Formula, Space group, Method, Volume of the unit cell [Å³], Number of atoms in the cell
TaRh2Al, #123, optB88-vdW, 58.75, 4